Computed values

1. L12 Pt3Sn (Pm-3m): MACE-MPA-0 (machine-learned potential) cell volume 66.82 Å³, number of atoms in the cell 4
2. ZrTe (Fm-3m): DFT-PBEsol unit cell volume 195.0 Å³, number of atoms in the cell 8
3. AlCdInO4 (No. 160): DFT-PBE unit cell volume (hexagonal axes, Z = 3) 265.8 Å³
4. CaMgPb (No. 62): DFT-r2SCAN unit-cell volume 332.9 Å³, number of atoms in the cell 12
5. Co3Ni2Ag (No. 187): PET-OMat-S (machine-learned potential) volume of the conventional unit cell (Z = 1) 72.26 Å³
6. Pd6GaAs (P4/mmm): DFT-r2SCAN cell volume V 118.8 Å³, number of atoms in the cell 8
7. Ca2AlNbO6 (No. 14): r2SCAN+D3 unit cell volume 219.0 Å³, number of atoms in the cell 20
8. HgZn2Se3 (No. 9): DFT-PBEsol volume of the unit cell 582.6 Å³, number of formula units Z 4
9. MgYAgAu (I4/mmm): OFR2 unit cell volume 321.8 Å³, number of formula units Z 4
10. MgCdSeTe (R3m): PET-MAD-S 1.6 (machine-learned potential) unit cell volume (hexagonal axes) 369.3 Å³, number of formula units Z 3
11. InGa2N3 (No. 36): HSE06+D3 unit cell volume 295.0 Å³, number of atoms in the cell 24, volume per atom 12.29 Å³
12. Zr2Ga2AlC4 (No. 194): DFT-r2SCAN unit cell volume 220.5 Å³, number of formula units Z 2
13. Li2HPO4 (No. 4): DFT-r2SCAN conventional cell volume (Z = 2) 167.7 Å³
14. TaPd8Al2 (No. 12): DFT-r2SCAN unit-cell volume (Z = 2) 326.0 Å³
15. Ru3CoRh2Al6 (Cmmm): DFT-r2SCAN unit cell volume (Z = 2) 310.9 Å³, volume per atom 12.95 Å³
16. VCu4ZnAl2 (No. 123): DFT-r2SCAN volume of the unit cell 103.0 Å³, number of atoms in the cell 8